DFT results

We ran r2SCAN on CaPt2Al2 [I4/mmm] and found that its formation energy relative to the convex hull is 0.0 meV/atom, its atomization energy per atom is 5.23 eV atom⁻¹, its Fermi-level density of states is 0.39 per eV per atom, its Sommerfeld parameter γ from the bare DOS at EF is 4.60 mJ/(mol K²), its volumetric mass density is 8.59 g/cc and its heat of formation with spin-orbit effects included is -1.089 eV atom⁻¹. When Zr2AuZn [#38] is calculated with r2SCAN, the formation energy relative to the convex hull is 43 meV/atom, the atomization energy per atom is 4.49 eV atom⁻¹, the Fermi-level density of states is 0.93 per eV per atom, the Sommerfeld parameter γ from the bare DOS at EF is 8.72 mJ/(mol K²), the volumetric mass density is 9.45 g/cc and the heat of formation with spin-orbit effects included is -0.446 eV atom⁻¹. When LaRh3Ga2 [#191] is calculated with r2SCAN, the formation energy relative to the convex hull is 0.0 meV/atom, the atomization energy per atom is 5.19 eV atom⁻¹, the Fermi-level density of states is 0.53 per eV per atom, the Sommerfeld parameter γ from the bare DOS at EF is 7.50 mJ/(mol K²) and the volumetric mass density is 9.29 g/cc. We ran r2SCAN on CaRu2Si2 [#139] and found that its formation energy relative to the convex hull is 0.0 meV/atom, its atomization energy per atom is 5.59 eV atom⁻¹, its Fermi-level density of states is 0.29 per eV per atom, its Sommerfeld parameter γ from the bare DOS at EF is 3.40 mJ/(mol K²) and its volumetric mass density is 5.88 g/cc. We ran r2SCAN on CrCo2GaC [#123] and found that its formation energy relative to the convex hull is 90 meV/atom, its atomization energy per atom is 4.67 eV atom⁻¹, its Fermi-level density of states is 0.59 per eV per atom, its Sommerfeld parameter γ from the bare DOS at EF is 7.00 mJ/(mol K²) and its volumetric mass density is 7.71 g/cc. When CaAgAu [#44] is calculated with r2SCAN, the formation energy relative to the convex hull is 31 meV/atom, the atomization energy per atom is 3.34 eV atom⁻¹, the Fermi-level density of states is 0.32 per eV per atom, the Sommerfeld parameter γ from the bare DOS at EF is 2.25 mJ/(mol K²), the volumetric mass density is 8.45 g/cc and the heat of formation with spin-orbit effects included is -0.549 eV atom⁻¹. When ZrCo6Al5 [Cmmm] is calculated with r2SCAN, the formation energy relative to the convex hull is 54 meV/atom, the atomization energy per atom is 4.81 eV atom⁻¹, the Fermi-level density of states is 0.25 per eV per atom, the Sommerfeld parameter γ from the bare DOS at EF is 7.1 mJ/(mol K²) and the volumetric mass density is 6.53 g/cc. When SrCa2Ag [Pnma] is calculated with r2SCAN, the formation energy relative to the convex hull is 12 meV/atom, the atomization energy per atom is 2.37 eV atom⁻¹, the Fermi-level density of states is 0.76 per eV per atom, the Sommerfeld parameter γ from the bare DOS at EF is 7.12 mJ/(mol K²) and the volumetric mass density is 3.11 g/cc. We ran r2SCAN on Sr6Zn2Bi [Immm] and found that its formation energy relative to the convex hull is 56 meV/atom, its atomization energy per atom is 2.13 eV atom⁻¹, its Fermi-level density of states is 0.58 per eV per atom, its Sommerfeld parameter γ from the bare DOS at EF is 12.24 mJ/(mol K²), its volumetric mass density is 4.13 g/cc and its heat of formation with spin-orbit effects included is -0.348 eV atom⁻¹. We ran r2SCAN on Sr2Mg4Zn3Al [#115] and found that its formation energy relative to the convex hull is 93 meV/atom, its atomization energy per atom is 1.94 eV atom⁻¹, its Fermi-level density of states is 0.56 per eV per atom, its Sommerfeld parameter γ from the bare DOS at EF is 13.3 mJ/(mol K²) and its volumetric mass density is 3.35 g/cc. When Sc3ZrGe2C2 [#156] is calculated with r2SCAN, the formation energy relative to the convex hull is 62 meV/atom, the atomization energy per atom is 5.90 eV atom⁻¹, the Fermi-level density of states is 0.21 per eV per atom, the Sommerfeld parameter γ from the bare DOS at EF is 3.92 mJ/(mol K²) and the volumetric mass density is 4.94 g/cc. We ran r2SCAN on Cu4Zn5Si [#12] and found that its formation energy relative to the convex hull is 89 meV/atom, its atomization energy per atom is 2.78 eV atom⁻¹, its Fermi-level density of states is 0.26 per eV per atom, its Sommerfeld parameter γ from the bare DOS at EF is 6.2 mJ/(mol K²) and its volumetric mass density is 7.49 g/cc. When Ca2Ni [#12] is calculated with r²SCAN+rVV10, the formation energy relative to the convex hull is 9 meV/atom, the atomization energy per atom is 3.17 eV atom⁻¹, the Fermi-level density of states is 0.68 per eV per atom, the Sommerfeld parameter γ from the bare DOS at EF is 4.80 mJ/(mol K²) and the volumetric mass density is 2.69 g/cc. We ran r2SCAN on Mn2GaGe [#107] and found that its formation energy relative to the convex hull is 88 meV/atom, its atomization energy per atom is 3.40 eV atom⁻¹, its Fermi-level density of states is 0.32 per eV per atom, its Sommerfeld parameter γ from the bare DOS at EF is 3.00 mJ/(mol K²) and its volumetric mass density is 6.67 g/cc. We ran r²SCAN+rVV10 on La6Ge2AsS3 [#12] and found that its formation energy relative to the convex hull is 17 meV/atom, its atomization energy per atom is 5.70 eV atom⁻¹, its Fermi-level density of states is 0.22 per eV per atom, its Sommerfeld parameter γ from the bare DOS at EF is 6.1 mJ/(mol K²) and its volumetric mass density is 5.69 g/cc. When Sc4GeTe4 [#12] is calculated with r²SCAN+rVV10, the formation energy relative to the convex hull is 3 meV/atom, the atomization energy per atom is 4.78 eV atom⁻¹, the Fermi-level density of states is 0.09 per eV per atom, the Sommerfeld parameter γ from the bare DOS at EF is 1.89 mJ/(mol K²), the volumetric mass density is 5.30 g/cc and the heat of formation with spin-orbit effects included is -1.335 eV atom⁻¹.